DFT (r2SCAN) predicts that Cu₄Zn₃ in Immm, orthorhombic has a mean atomic volume of 12.3 Å^3/atom.
r2SCAN with HSE06 band edges gives N on the O site in double perovskite Sr₂CaWO₆ in P2₁/c, monoclinic (site 4e at 0.27 0.73 0.45) (remark: further charges may be stable) a 0–0 transition energy for electron capture starting from charge state 0 of 2.66 eV, a Franck–Condon shift for electron capture at charge 0 of 1.52 eV, a mean phonon energy ħω for electron capture at q = 0 of 50 meV, a lower limit of the Huang-Rhys parameter for electron capture at q = 0 of 30.5, a classical NMP barrier (e⁻ capture, initial charge state 0) of 0.22 eV and a peak emission energy E_em for electron capture at charge 0 (if radiative) of 1.14 eV.
DFT (PBEsol) predicts that Sn₇C in Amm2, orthorhombic has a mean atomic volume of 29.4 Å^3/atom.
DFT (PBEsol) predicts that Cr₂Mn in Cmcm, orthorhombic (+0.8% biaxial strain in the (010) plane) has a minimum optical phonon frequency ω_min at the Γ point (imaginary modes negative) of 124.1 cm^-1.
r2SCAN+rVV10 predicts that Fd-3m LaNi2(111) on Immm CsS(010) has a minimum interfacial distance of 2.14 Å.
MACE-MPA-0 (machine-learned potential) gives CdZn₄O₅ in R3m, rhombohedral (remark: without LO-TO splitting) a highest Γ-point phonon frequency of 547 cm^-1.
DFT (r2SCAN) gives CsReCl₆ in R3̄m, rhombohedral (at 2 GPa) a spin polarization near E_F of 100 % and a maximum spin magnetic moment on a single atom of 1.670 μ_B.
DFT (LDA) predicts that Ag on the Ca site in CaCuO₂ in P4/mmm, tetragonal (1 in 8) has an average DOS within approximately ±0.4 eV of the Fermi level of 0.380 states/eV per atom.
hybrid DFT (HSE06) gives the (100) surface of Cu8Si in I4/mmm (11.3 Å film) a vacuum work function of 4.25 eV.
r2SCAN+U gives SrFeSbO5 in C2/c a magnetic moment per atom of 0.00 μ_B/atom.
DFT (r2SCAN) predicts that Y5Ag2In4 in Pbam has an electron occupation of the 5p subshell per indium atom of 2.4 and an indium 5p band centre (filled states only, Fermi level at zero) of -2.09 eV.
optB88-vdW predicts that Sc₆As₂S in C2/m, monoclinic has an average DOS within approximately ±0.4 eV of the Fermi level of 0.948 states/eV per atom.